PET-OMat-S (machine-learned potential) predicts that TiIn2CoO6 [R3] (+1.5% biaxial strain in the (0001) plane) has a volume of 12.1 Å³/atom.
PET-OMAD-S+D3(BJ) (machine-learned potential) predicts that Sr3Ga2As4 [C2/c] (+1.6% biaxial strain in the (100) plane) has a volume of 25.7 Å³/atom.